First-principles data

Compound; Symmetry; Method; Zero-point energy (r2SCAN) [meV per atom]; Harmonic vibrational entropy at 298 K from r2SCAN [J/(mol K)]
CsOsO₃F₃; R3; r²SCAN+rVV10, harmonic; 61.4; 230.4